Computed values

[PET-OMat-S+D3(BJ) (machine-learned potential)] GaIn3TeSe3 (space group P3m1): cell volume V = 235.0 Å³, number of atoms in the cell = 8, volume per atom = 29.37 Å³
[MS0] CV2 (space group P-3m1): volume of the unit cell = 32.12 Å³, number of formula units Z = 1
[HSEsol] ThTl2Br6 (space group C2/c): conventional cell volume (Z = 4) = 1138 Å³
[GGA-PBEsol] NiTiZr2 (space group P4/mmm): volume of the unit cell (Z = 1) = 70.22 Å³